Computed values

compound & symmetry & case & theory & formation enthalpy [eV atom⁻¹] \\
\hline
V$_{3}$NbN$_{4}$ & P4/mmm, No. 123 & - & r2SCAN meta-GGA & -1.11 \\
CdSbO$_{2}$Cl & Pbcm, No. 57 & - & r2SCAN meta-GGA & -1.36 \\
LuRhPb & P-62m, No. 189 & no spin & r2SCAN meta-GGA & -0.70 \\
TaWMoP$_{3}$ & P-6, No. 174 & - & PBE+rVV10L & -0.70 \\